Calculated properties

vdW-DF-cx gives In1 Sc1 Te3 (space group #36) an exfoliation energy normalised by in-plane area of 19.5 meV/Å^2.